Computed values

| Compound | Space group | Method | Unit cell volume (40 atoms) [Å³] |
|---|---|---|---|
| HfFe3Ag2As4 | Pm | r2SCAN+rVV10 | 664.8 |